At the r2SCAN with HSE06 band edges level, a vacancy on the O sublattice (VO) in ZrPbO4 (space group I41/a, no. 88) (in equilibrium with the phases into which the crystal would decompose) (remark: further charges may be stable) shows a formation energy at the VBM for charge state +2 of -2.88 eV, a formation energy at the VBM for charge state +1 of -0.48 eV and a formation energy at the VBM for charge state 0 of 1.31 eV.
At the DFT-HSE06 level, a vacancy on the S sublattice (VS) in strontium indium sulfide (space group Fddd, no. 70) (site 32h at 0.0 0.09 0.5) (remark: further charges may be stable) shows an E(2+/0) - E_VBM of 1.63 eV, an E_CBM - E(2+/0) of 1.58 eV, an E(0/−) - E_VBM of 3.10 eV and an E_CBM - E(0/−) of 0.12 eV.
At the DFT-r2SCAN level, Ga4Zr5 (space group P63/mcm, no. 193) shows a Zr 4d orbital occupancy per atom of 3.1, an occupied Zr 4d band centre relative to EF of -1.56 eV, a Ga 4s orbital occupancy per atom of 1.1, an occupied Ga 4s band centre relative to EF of -6.35 eV, a Ga 4p orbital occupancy per atom of 2.3 and an occupied Ga 4p band centre relative to EF of -2.06 eV.
According to DFT-HSE06, Ba2CaPaO6 (space group P21/c) has a maximum absolute site-projected moment within O spheres of 0.17 μB.
According to PET-MAD-S 1.6 (machine-learned potential), NbWMoSi6 (space group Fmm2) has an enthalpy of formation of -0.40 eV atom⁻¹.
According to r2SCAN+SOC, p-type conduction in TiSi2O6 (space group C2/c, no. 15) has a S (300 K, doping 1e+18 cm⁻³) of 684 μV/K, a S (300 K, doping 1e+19 cm⁻³) of 486 μV/K, a S (300 K, doping 1e+20 cm⁻³) of 288 μV/K and a S (300 K, doping 1e+21 cm⁻³) of 98 μV/K.
At the DFT-r2SCAN level, CuZr4Se8 (space group F-43m) shows a compression modulus of 57 GPa.
At the DFT-r2SCAN level, Ta3MnCa4N8 (space group R-3m, no. 166) shows an average net Bader charge per Ca atom of 1.40 e, an average net Bader charge per Mn atom of 1.39 e, an average net Bader charge per Ta atom of 2.46 e and an average net Bader charge per N atom of -1.80 e.
At the DFT-HSE06 level, NpThNa2N4 (space group P2/m, no. 10) shows a computed band-gap energy of 1.96 eV.
At the DFT-HSE06 level, TiWZr2Te8 (space group C2/m, no. 12) (-4.5% biaxial strain in the (100) plane) shows an electronic density of states near the Fermi level (within about 0.4 eV) of 0.397 states/eV per atom.
At the PET-MAD-S 1.6 (machine-learned potential) level, CdGaPSe (space group R3m) shows a stiffness matrix element C44 of 26.31 GPa, a Poisson's ratio (Hill) of 0.288, a longitudinal sound velocity vl (polycrystalline) of 4.505 km s⁻¹, a polycrystalline transverse sound velocity of 2.458 km s⁻¹ and a Debye temperature derived from elastic moduli of 282.9 K.
At the r2SCAN+U level, Mn7SmO12 (space group Im-3, no. 204) shows a reflectance at 450 nm of 12 %, a reflectance at 550 nm of 11 %, a reflectance at 633 nm of 7 % and a reflectance at 650 nm of 11 %.
According to Boltzmann equation in r2SCAN, Al2GaCu3O6 (space group P-3m1, no. 164) (temperature: 300) has a directionally averaged lattice thermal conductivity κL at 300 K from the r2SCAN phonon BTE of 42.03 W m⁻¹ K⁻¹, a r2SCAN phonon thermal conductivity κph in the direction of poorest heat conduction at 300 K of 37.5 W m⁻¹ K⁻¹, an anisotropy factor κ_lat(max)/κ_lat(min) at T = 300 K from the BTE with the r2SCAN meta-GGA of 1.36, a r2SCAN BTE mode-averaged phonon linewidth normalized by frequency at 300 K of 1.38 % and a Wigner coherence term as a fraction of the total lattice thermal conductivity at 300 K (r2SCAN, Boltzmann transport) of 0.99 %.
At the DFT-r2SCAN level, Pt5Ru3 (space group P4/mmm, no. 123) shows an interband ε2 at 3 eV of 16 and an interband ε2 at 5 eV of 5.3.
At the DFT-HSE06 level, Al2ScYN4 (space group R3m, no. 160) (-2.4% biaxial strain in the (10-10) plane, other dimensions held) shows a computed band-gap energy of 1.12 eV.
According to HSE06+SOC, holes in Rb2Au3Tl (space group Pmma) has a maximum power factor divided by relaxation time at 300 K of 0.13 ×10¹⁰ W/(m K² s), a maximum power factor divided by relaxation time at 600 K of 0.31 ×10¹⁰ W/(m K² s) and a maximum power factor divided by relaxation time at 900 K of 0.77 ×10¹⁰ W/(m K² s).
At the r2SCAN+rVV10 with HSE06 band edges level, a Fe-for-Zn substitution (FeZn) in MoZnTeO6 (space group P21212, no. 18) shows an E_CBM - E(3+/2+) of 4.07 eV, an E_CBM - E(2+/+) of 3.85 eV, an E(+/0) - E_VBM of 2.61 eV and an E_CBM - E(+/0) of 1.52 eV.
At the DFT-PBEsol level, TiZrHfN3 (space group P-6m2, no. 187) shows a stiffness matrix element C33 of 579.6 GPa, a stiffness matrix element C44 of 105.8 GPa, a Poisson's ratio (Hill) of 0.265, a longitudinal sound velocity vl (polycrystalline) of 7.205 km s⁻¹, a polycrystalline transverse sound velocity of 4.075 km s⁻¹ and a Debye temperature derived from elastic moduli of 609.3 K.
At the DFT-HSE06 level, RhBa2OF6 (space group Cc, no. 9) shows a maximum absolute site-projected moment within O spheres of 0.42 μB.
According to r2SCAN+rVV10, strontium hydride iodide (space group P4/nmm, no. 129) has a hole effective mass in the ab plane of 1.4 m_e and a c-axis hole effective mass of 0.36 m_e.
At the r2SCAN+U+rVV10 level, VMnRbI6 (space group C2, no. 5) shows an enthalpy of formation of -0.88 eV atom⁻¹.
According to PET-OMAD-S+D3(BJ) (machine-learned potential), ZrHfCu4Se6 (space group Pm, no. 6) (+1.6% uniaxial strain along [010], other dimensions held) has an energy relative to the unstrained structure of 2.021 meV/atom and a uniaxial stress (tension positive) of 2.058 GPa.
At the DFT-r2SCAN level, Ce11O20 (space group P-1, no. 2) shows a density of 6.76 g cm⁻³, an energy above the lowest-energy combination of other phases of -2 meV/atom and a cohesive energy of 6.99 eV atom⁻¹.
According to r2SCAN+rVV10, MoCd3N4 (space group Pmn21, no. 31) has an enthalpy of formation of -0.08 eV atom⁻¹.